First-principles data

tetragonal Ni9Pt2Sb (space group P4/mmm) was studied in r2SCAN + spin-orbit coupling, where its spin-only magnetisation equals 0.47 T. SrNb2O4 (space group Pbcm) was studied in r2SCAN, where its ρ equals 5.97 g/cc, its energy relative to competing phases equals -28 meV atom⁻¹ and its cohesive energy of the solid equals 6.61 eV per atom. Ba3Mg2Bi4 (space group C2/m) was studied in r2SCAN+rVV10, where its electric field gradient V_zz at Mg equals 0.44 ×10²¹ V/m², its asymmetry parameter of the electric field gradient at Mg equals 0.71, its unsigned quadrupole coupling constant (QCC) of Mg equals 2.13 MHz and its highest nuclear quadrupole resonance frequency of magnesium equals 0.593 MHz. Gd3Ag2Al7 (space group R-3m) was studied in r2SCAN, where its free-carrier plasma energy without interband screening equals 3.71 eV, its unscreened plasma energy (minimum over polarisation directions) equals 3.28 eV, its energy of the lowest plasmon mode equals 14.00 eV, its solar absorptance at zero transmittance equals 42 %, its visible light transmittance of a 10 nm film equals 18 % and its spectral width of the hyperbolic regime equals 0.00 eV. monoclinic CoPtPd2Si4 (space group Pm) was studied in vdW-DF-cx, where its near-Fermi-level density of states (DOS, window half-width ≈ 0.2 eV) equals 0.282 states/eV per atom. Within HSE06, a native sulfur interstitial in orthorhombic Dy2ZnS4 (space group Pnma) (remark: further charges may be stable; 4f levels left out) is found to have an E(+4/+2) - E_VBM of 0.27 eV, an E_CBM - E(+4/+2) of 3.06 eV, an E(+2/0) - E_VBM of 0.49 eV, an E_CBM - E(+2/0) of 2.83 eV, an E(0/-2) - E_VBM of 2.20 eV and an E_CBM - E(0/-2) of 1.12 eV. Within HSE06, a cerium-for-indium substitution in tetragonal ordered In0.5Ga0.5N (space group I-42d) (remark: further charges may be stable) is found to have an E(+1/0) - E_VBM of 1.49 eV and an E_CBM - E(+1/0) of 0.01 eV. RbReCl4 (space group Cmcm) was studied in r2SCAN+rVV10, where its distance between the nearest rhenium and chlorine atoms equals 2.31 Å and its distance between the nearest rubidium and chlorine atoms equals 3.20 Å.